Computed values

- Ga4C3 (R-3m): r2SCAN-L unit cell volume (hexagonal axes, Z = 3) 261.6 Å³
- Ca1 Ge2 (#139): PBEsol unit-cell volume (6 atoms) 140.9 Å³
- antiperovskite Sc₃InC: LDA unit cell volume 88.79 Å³, number of formula units Z 1
- orthorhombic inverse perovskite Ca₃SiO (#62): r2SCAN unit cell volume (20 atoms) 415.2 Å³
- Ca1 Ce1 O8 V2 (#119): HSE06 unit-cell volume (Z = 2) 325.7 Å³
- Cs1 H9 Mg3 Rb2 (#160): PET-OMAD-S+D3(BJ) (machine-learned potential) volume of the unit cell (hexagonal axes, 45 atoms) 645.4 Å³
- Ge1 Pd1 Pt1 (#119): PBEsol unit cell volume 97.79 Å³, number of formula units Z 2
- Cs1 F6 Ni1 Zn1 (#74): r2SCAN cell volume V 533.5 Å³, number of atoms in the cell 36
- Ga4TeSe5 (P1): r2SCAN unit cell volume 262.4 Å³, number of formula units Z 1, volume per atom 26.24 Å³
- Al2 Co4 Mn1 Sc1 (#141): r2SCAN volume of the unit cell 396.5 Å³, number of atoms in the cell 32
- Mo3Al2 (P4/mbm): r2SCAN+rVV10 unit-cell volume (Z = 2) 150.9 Å³
- Ni1 Si2 Ti1 (#31): PBE unit-cell volume 105.3 Å³, number of atoms in the cell 8
- Co1 Sc1 Sn1 (#69): PBE unit-cell volume (24 atoms) 432.4 Å³
- Sc3As2 (R-3m): vdW-DF3-opt2 unit cell volume (hexagonal axes, Z = 3) 335.5 Å³
- orthorhombic perovskite CsPbBr₃: PET-OMat-S (machine-learned potential) cell volume 838.4 Å³, number of atoms in the cell 20
- Li2 Pt1 Si1 (#123): PBEsol unit cell volume (4 atoms) 52.04 Å³, volume per atom 13.01 Å³
- Mg19Zn8N18 (R3m): r2SCAN unit cell volume (hexagonal axes, 135 atoms) 1646 Å³
- As2 Ga2 In1 P1 (#156): PET-OMAD-S+D3(BJ) (machine-learned potential) unit cell volume 137.3 Å³, number of formula units Z 1
- Cd2 O5 Zn3 (#44): r2SCAN unit cell volume 267.8 Å³, number of formula units Z 2
- rock-salt AgCl (#225): PBE volume of the conventional unit cell 176.7 Å³, number of atoms in the cell 8
- In2Ge2Te5 (P-3m1): r2SCAN+rVV10 cell volume V (9 atoms) 292.5 Å³
- Ga2 Sr1 Te4 (#66): MS0 unit cell volume (Z = 4) 945.0 Å³
- Mg2 N4 Si1 Sn1 (#121): PBEsol unit cell volume 193.7 Å³, number of formula units Z 2, volume per atom 12.10 Å³
- Ge2 Sc1 (#69): rev-vdW-DF2 conventional cell volume 229.9 Å³, number of atoms in the cell 12, volume per atom 19.16 Å³
- Au1 Hf1 In1 (#63): r2SCAN cell volume 257.8 Å³, number of formula units Z 4
- cubic AlP: GFN1-xTB (tight binding) unit cell volume (Z = 4) 172.0 Å³, volume per atom 21.50 Å³
- BaCa3Pd (I4mm): r2SCAN unit cell volume 399.1 Å³, number of atoms in the cell 10
- Ag1 As1 Ba2 (#160): PBEsol unit cell volume (hexagonal axes, 12 atoms) 455.8 Å³, volume per atom 37.98 Å³
- Sr3BaS4 (P4/mmm): HSE06 unit cell volume 231.8 Å³, number of atoms in the cell 8
- Ca2 N1 Pd1 Sr1 (#123): r2SCAN unit cell volume (Z = 1) 117.7 Å³
- Gd4Pd3PtBi4 (P-43m): PET-OMat-S (machine-learned potential) conventional cell volume 311.2 Å³, number of atoms in the cell 12
- Al3 C3 Y1 (#194): r2SCAN conventional cell volume 175.0 Å³, number of atoms in the cell 14